Q: What does r2SCAN give for MgSnP2 (P41212)?
A: The unit cell volume is 419.5 Å³, the number of atoms in the cell is 16 and the volume per atom is 26.22 Å³.